Computed values

crystal	space group	functional	remark	net moment [μB/atom]
Ru2NbO6	P4_2/mnm	r2SCAN	-	0.00
Tb2PdAl3	R-3m	PBE	4f moments left out	0.00